Computed values

crystal & space group & case & measured & theory & remark & calculated bandgap [eV] \\
\hline
monoclinic MnGeSe$_{4}$ & C2/m & collinear AFM, moments changing sign from one (010) plane to the next & - & HSE06 & - & 0.0 \\
tetragonal CH$_{3}$EuO$_{7}$S & P4$_{1}$ & - & - & HSE06 & - & 2.8 \\
NaTl2NpCl6 & C2/m & - & - & HSE06 & - & 3.0 \\
tetragonal CrBr$_{2}$ & P4$_{2}$/mnm & - & - & PBEsol & doubtful: it relaxed to a cell whose proportions differ from the given one's by over 8% & 0.0 \\
rhombohedral Rb$_{3}$Ag$_{3}$Sb$_{2}$ & R$\bar{3}$m & - & - & rev-vdW-DF2 & - & 1.2 \\
triclinic Na$_{2}$Cu$_{2}$Si$_{4}$O$_{11}$ & P$\bar{1}$ & - & - & HSE06 & - & 4.5 \\
orthorhombic Rb$_{2}$PbO$_{3}$ & Cmc2$_{1}$ & - & - & HSE06 & - & 2.7 \\
AgBi5Nb4O18 & Cm & - & - & HSE06 & - & 3.5 \\
trigonal Ni$_{3}$AlO$_{6}$ & P$\bar{3}$m1 & - & - & HSE06 & - & 0.0 \\
monoclinic Be$_{2}$Mg$_{5}$ZnS$_{8}$ & C2 & - & - & M05 & - & 5.8 \\
hexagonal Pd$_{2}$Si & - & - & band gap = 0 eV (a metal, no gap) & HSE06 & - & 0.0 \\
trigonal Cd(OH)Cl & P$\bar{3}$m1 & - & - & DD-r²SCANH with spin-orbit coupling & - & 4.8 \\
KGaSb4 & Pnma & - & - & HSE06 & - & 0.8 \\
Sr2Pd2Sn3 & C2/m & - & - & r2SCAN & - & 0.0 \\
aurivilliusite (Hg$_{2}$OI) & - & - & - & HSE06 & - & 1.6 \\
monoclinic Mg$_{2}$Si$_{2}$AsP$_{3}$ & C2 & - & - & GW (G0W0@r²SCAN) & - & 2.3 \\
trigonal InBNP & P3m1 & under 10 GPa pressure & - & PBEsol & - & 0.0 \\
rhombohedral Ga$_{3}$Al$_{4}$P$_{6}$As & R3m & - & - & HSE06 & - & 1.8 \\
chalcopyrite ZnSiAs2 & I-42d & - & band gap = 1.7 eV (chalcopyrite, 300 K, direct) & PBEsol+D3 & - & 1.2 \\
tetragonal Ru$_{2}$Ge$_{3}$ & - & biaxial ε$_{∥}$ = -1.5%, (001) plane & unstrained Ru2Ge3 (tetragonal (high-temperature), P-4c2): band gap = 0.34 eV (high-temperature phase, from resistivity, resistivity vs temperature) & HSE06 & - & 0.8 \\
monoclinic Zn₄SSeTe₂ & Cm, monoclinic & - & - & HSE06 & - & 1.4 \\
orthorhombic LiRhF$_{4}$ & Cmmm & -1.2% uniaxial deformation along [010] & - & HSE06 & - & 3.6 \\
tetragonal Cd(BH$_{4}$)$_{2}$ & P4$_{2}$nm & - & - & HSE06 & - & 5.2 \\
tetragonal Zr$_{2}$Si & I4/mcm & in the unit cell of Zr$_{2}$Ge & unstrained Zr2Si (tetragonal, I4/mcm): band gap = 0 eV (metallic, no gap) & HISS & - & 0.0 \\